## intermetallic MnFe₂Sn₃ [Cmmm, No. 65]
r2SCAN results
remark: without LO-TO splitting
highest optical phonon frequency at Γ: 267 cm-1

## molybdenum chromium boride (Mo₂Cr₃B₄) [P2₁/c, No. 14]
r2SCAN results
elastic shear modulus: 186 GPa
modulus of elasticity: 460 GPa
lateral contraction ratio ν: 0.24
density ρ: 7.58 g/cm3
hydrostatic bulk modulus: 291 GPa
A^U: 0.23

## Cu₃PSe₂S₂ [Pmn2₁, No. 31], N atom occupying a S lattice site
HSE06 results
charge-state transition level (-/0) referenced to the VBM: 0.06 eV
charge-state transition level (-/0) under the CBM: 1.51 eV

## BiFeO3 [P4mm]
r2SCAN+U results
net magnetic moment μ: 0.00 μB/atom
measured: BiFeO3 (perovskite): saturation moment per atom 0.01 μB (in a saturating field, 5 K, weak ferromagnetism of canted antiferromagnet, epitaxial film, SQUID magnetometry)

## intermetallic BaGaSn₃ [I4mm, No. 107]
r2SCAN results
wavelength of the reflectance dip: 720 nm
reflectivity at the bottom of the spectral dip: 58 %

## Cu₂CdSiTeS₃ [Cm, No. 8]
HSE06 results
formation energy: -0.54 eV/atom

## intermetallic Sc₃Pd₂Pt [P4/mmm, No. 123]
MACE-MPA-0 (machine-learned potential) results
elastic constant C44: 45.82 GPa
Poisson's ratio (Hill): 0.351
longitudinal wave velocity of the polycrystalline aggregate: 4.364 km/s
aggregate shear-wave velocity VS: 2.093 km/s
Debye temperature from elastic constants: 266.9 K

## CuInI₃Br [P1, No. 1]
r2SCAN+rVV10 results
I 5p-band center vs. VBM (occupied states): -2.54 eV
per-atom electron population of the occupied Br(4p) states: 5.4
Br 4p-band center vs. VBM (occupied states): -3.15 eV

## magnesium cadmium oxide (Mg₂CdO₃) [P3̄m1, No. 164], F atom occupying an O lattice site, Wyckoff site 1b, x = 0, y = 0, z = 0.5, growth conditions minimizing the defect formation energy
r2SCAN with HSE06 band edges results
remark: further charges may be stable
formation energy E_f of the defect with charge +1 for a Fermi level at the top of the valence band: -2.11 eV
formation energy E_f of the defect with charge 0 for a Fermi level at the top of the valence band: 1.51 eV

## In4Se5S [Imm2]
r2SCAN results
density ρ: 5.54 g/cm3
decomposition energy ΔEd (compound minus competing phases): 19 meV per atom
E_coh per atom: 3.20 eV/atom

## Ta2WCu [P4/mmm]
r2SCAN results
Cu-site Vzz: -0.63 ×10²¹ V/m²
ηQ(Cu): 0.00
Cu quadrupolar coupling magnitude: 3.36 MHz
highest ν_NQR(Cu): 1.68 MHz

## intermetallic Mg₂Ni₂Ga₃ [C2/m, No. 12]
r2SCAN results
Ni quadrupolar coupling magnitude: 12.8 MHz
highest ν_NQR(Ni): 6.49 MHz